Calculated properties

## trigonal GaNbTaC (P$\bar{3}$m1)
r²SCAN results
resistivity times mean free path along worst axis: 34.3 ×10⁻¹⁶ Ω m²